DFT results

r2SCAN+rVV10 gives Ce2(C3H2O6)3·6H2O (R32) a volume per atom of 11 Å³ per atom.